Calculated properties

vacancy-ordered double perovskite cesium hexachlorostannate
functional: rSCAN
volume of the unit cell (Z = 4): 1137 Å³

L12 LaPd₃ in Pm3̄m, no. 221
functional: r²SCAN
cell volume (4 atoms): 74.15 Å³
volume per atom: 18.54 Å³

In5GaP6 in C2/m
functional: r²SCAN
cell volume (Z = 2): 494.4 Å³

Nb₂ReRuAu₂ intermetallic in P4mm, no. 99
functional: r²SCAN
cell volume V (6 atoms): 99.90 Å³